First-principles data

When ZrVPt₄Ga₂ [P-6m2] (periodic 1/1 multilayer) is calculated with PET-OMat-S (machine-learned potential), the shear modulus (Hill average) is 45.25 GPa, the Young's modulus (Hill average) is 125.0 GPa, the highest zone-centre vibration of the computed cell is 221.8 cm⁻¹, the Poisson's ratio (Hill average) is 0.382, the longitudinal speed of sound in a polycrystal is 4.246 km/s and the transverse speed of sound in a polycrystal is 1.858 km/s.
We ran MACE-MPA-0 (machine-learned potential) on La₂PdPtIn₂Ga₄ [C222] and found that its shear modulus (Hill average) is 36.86 GPa, its Young's modulus (Hill average) is 95.95 GPa, its highest zone-centre vibration of the computed cell is 221.4 cm⁻¹, its energy of mixing from LaPdInGa2 and LaPtInGa2 in the I-4m2 structure is -0.701 meV/atom, its Poisson's ratio (Hill average) is 0.301 and its longitudinal speed of sound in a polycrystal is 3.904 km/s.
When Cd₃HgSe₄ [Pmm2] is calculated with DFT-PBEsol, the shear modulus (Hill average) is 14.81 GPa, the Young's modulus (Hill average) is 40.57 GPa, the Poisson's ratio (Hill average) is 0.370, the longitudinal speed of sound in a polycrystal is 3.394 km/s, the transverse speed of sound in a polycrystal is 1.541 km/s and the elastic Debye temperature is 169.5 K.
We ran MACE-MPA-0 (machine-learned potential) on Sr₂Ni₂SiGe₅ [Amm2] and found that its shear modulus (Hill average) is 38.67 GPa, its Young's modulus (Hill average) is 98.99 GPa, its Poisson's ratio (Hill average) is 0.280, its longitudinal speed of sound in a polycrystal is 4.634 km/s, its transverse speed of sound in a polycrystal is 2.562 km/s and its elastic Debye temperature is 316.9 K.
When chalcopyrite CuGaSe2 [I-42d] (at 0.5 GPa) is calculated with DFT-r2SCAN, the shear modulus (Hill average) is 32.56 GPa, the Young's modulus (Hill average) is 84.93 GPa, the elastic constant C11 is 99.10 GPa, the elastic constant C12 is 57.90 GPa and the elastic constant C13 is 59.21 GPa.
When LaAuOS [Cmme] is calculated with SevenNet-0 (machine-learned potential), the shear modulus (Hill average) is 26.33 GPa, the Young's modulus (Hill average) is 70.54 GPa, the Poisson's ratio (Hill average) is 0.339, the longitudinal speed of sound in a polycrystal is 3.649 km/s, the transverse speed of sound in a polycrystal is 1.799 km/s and the elastic Debye temperature is 223.1 K.
We ran MACE-MPA-0+D3(BJ) (machine-learned potential) on MgSiPSb [Cc] and found that its shear modulus (Hill average) is 20.66 GPa, its Young's modulus (Hill average) is 56.39 GPa, its highest zone-centre vibration of the computed cell is 451.7 cm⁻¹, its Poisson's ratio (Hill average) is 0.365, its longitudinal speed of sound in a polycrystal is 5.270 km/s and its transverse speed of sound in a polycrystal is 2.431 km/s.
When WTi₃S₄Se₄ [R3m] is calculated with SevenNet-l3i5 (machine-learned potential), the shear modulus (Hill average) is 14.98 GPa, the Young's modulus (Hill average) is 39.91 GPa, the elastic constant C11 is 60.65 GPa, the elastic constant C12 is 27.46 GPa, the elastic constant C13 is 27.88 GPa and the elastic constant C33 is 69.63 GPa.